DFT results

[PET-MAD-S 1.6 (machine-learned potential)] K4ZnAs2 (R-3m), biaxial ε_∥ = -1%, (0001) plane: total energy per atom referenced to zero strain = 0.912 meV atom⁻¹, mean biaxial stress (tension positive) = -0.399 GPa
[PET-MAD-S 1.6 (machine-learned potential)] hexagonal La2O3 (P-3m1), -2.4% uniaxial strain along [0001]: total energy per atom referenced to zero strain = 2.217 meV atom⁻¹, uniaxial stress σ (positive in tension) = -1.920 GPa
[r²SCAN+D3(BJ)] B1 sodium fluoride, uniaxial strain ε = +1% along [111]: total energy per atom referenced to zero strain = 0.265 meV atom⁻¹, uniaxial stress σ (positive in tension) = 0.671 GPa
[rigid-ion Morse (force field)] magnesium aluminate spinel, under biaxial strain of -4.5% in the (001) plane, other dimensions fixed: total energy per atom referenced to zero strain = 59.83 meV atom⁻¹, mean biaxial stress (tension positive) = -25.06 GPa
[SevenNet-0 (machine-learned potential)] NbRuCoAl (P4mm), uniaxial strain ε = +1% along [001] (remark: doubtful: it relaxed to a cell whose proportions differ from the given one's by over 8%): total energy per atom referenced to zero strain = 0.306 meV atom⁻¹, uniaxial stress σ (positive in tension) = 0.718 GPa
[rigid-ion Morse (force field)] Ba2SrCaTi4O12 (I4/mmm), biaxial ε_∥ = +2%, (110) plane: total energy per atom referenced to zero strain = 6.452 meV atom⁻¹, mean biaxial stress (tension positive) = 4.111 GPa
[PBEsol] zinc-blende aluminum arsenide (F-43m), +2.25% [111] uniaxial strain, lateral dimensions fixed: total energy per atom referenced to zero strain = 4.911 meV atom⁻¹, uniaxial stress σ (positive in tension) = 3.050 GPa
[Stillinger-Weber (force field)] Zn2STe (P3m1), biaxial ε_∥ = -3%, (0001) plane: total energy per atom referenced to zero strain = 32.05 meV atom⁻¹, mean biaxial stress (tension positive) = -7.415 GPa